DFT results

Task: estimate the r²SCAN result for Sr2Au4In3 (Cmce).
Answer: interband imaginary permittivity ε″ at 3 eV 5.2 and interband imaginary permittivity ε″ at 5 eV 4.5

Q: What does r²SCAN give for La3Au2Zn4 (C2/m)?
A: The interband imaginary permittivity ε″ at 0.5 eV is 76, the interband imaginary permittivity ε″ at 0.75 eV is 55, the interband imaginary permittivity ε″ at 1 eV is 40, the interband imaginary permittivity ε″ at 1.25 eV is 30, the interband imaginary permittivity ε″ at 1.5 eV is 25 and the interband imaginary permittivity ε″ at 2 eV is 13.

Task: estimate the r²SCAN result for SrTaO3 (Imma).
Answer: interband imaginary permittivity ε″ at 3 eV 0.41 and interband imaginary permittivity ε″ at 5 eV 0.45

Task: estimate the r²SCAN result for Co2NiPtN (P4/mmm).
Answer: interband imaginary permittivity ε″ at 3 eV 10 and interband imaginary permittivity ε″ at 5 eV 9.3

Task: estimate the r²SCAN result for La3Pt2Ag2Ge4 (Immm).
Answer: interband imaginary permittivity ε″ at 0.5 eV 43, interband imaginary permittivity ε″ at 0.75 eV 32, interband imaginary permittivity ε″ at 1 eV 19, interband imaginary permittivity ε″ at 1.25 eV 20, interband imaginary permittivity ε″ at 1.5 eV 16 and interband imaginary permittivity ε″ at 2 eV 12

Task: estimate the r²SCAN result for PdAuSn2 (P-3m1).
Answer: interband imaginary permittivity ε″ at 0.5 eV 39, interband imaginary permittivity ε″ at 0.75 eV 36, interband imaginary permittivity ε″ at 1 eV 38, interband imaginary permittivity ε″ at 1.25 eV 32, interband imaginary permittivity ε″ at 1.5 eV 29 and interband imaginary permittivity ε″ at 2 eV 20

Task: estimate the r²SCAN result for La2Pd4Sb3As (P-4m2).
Answer: interband imaginary permittivity ε″ at 3 eV 11 and interband imaginary permittivity ε″ at 5 eV 7.6

Task: estimate the r²SCAN result for La2Pt4InAl3 (P-4m2).
Answer: interband imaginary permittivity ε″ at 3 eV 6.5 and interband imaginary permittivity ε″ at 5 eV 7.0

Task: estimate the r²SCAN result for VNi2P3 (Pmc2_1).
Answer: interband imaginary permittivity ε″ at 0.5 eV 59, interband imaginary permittivity ε″ at 0.75 eV 40, interband imaginary permittivity ε″ at 1 eV 34, interband imaginary permittivity ε″ at 1.25 eV 26, interband imaginary permittivity ε″ at 1.5 eV 23 and interband imaginary permittivity ε″ at 2 eV 18

Q: What does r²SCAN give for IrAl3 (Cmcm)?
A: The interband imaginary permittivity ε″ at 0.5 eV is 20, the interband imaginary permittivity ε″ at 0.75 eV is 12, the interband imaginary permittivity ε″ at 1 eV is 13, the interband imaginary permittivity ε″ at 1.25 eV is 15, the interband imaginary permittivity ε″ at 1.5 eV is 21 and the interband imaginary permittivity ε″ at 2 eV is 25.

Q: What does r²SCAN give for IrCuZnGa (F-43m)?
A: The interband imaginary permittivity ε″ at 0.5 eV is 40, the interband imaginary permittivity ε″ at 0.75 eV is 39, the interband imaginary permittivity ε″ at 1 eV is 23, the interband imaginary permittivity ε″ at 1.25 eV is 11, the interband imaginary permittivity ε″ at 1.5 eV is 5.8 and the interband imaginary permittivity ε″ at 2 eV is 7.8.

Task: estimate the r²SCAN result for Nb4GeC2N (P-6m2).
Answer: interband imaginary permittivity ε″ at 0.5 eV 72, interband imaginary permittivity ε″ at 0.75 eV 46, interband imaginary permittivity ε″ at 1 eV 44, interband imaginary permittivity ε″ at 1.25 eV 25, interband imaginary permittivity ε″ at 1.5 eV 19 and interband imaginary permittivity ε″ at 2 eV 20